HSE06 run on AuCuBa₂O₄ (space group P4/mmm) finished: calculated band gap = 0.00 eV
GW (G₀W₀@r2SCAN) run on TiIn₂O₅ (space group Pnma) finished: calculated band gap = 3.80 eV
r2SCAN+rVV10 run on Pt₃TeS₈ (space group R-3m) finished: calculated band gap = 0.26 eV
HSE06 run on C₁₃H₁₃ClN₄O₆ (space group P-1) finished: calculated band gap = 3.39 eV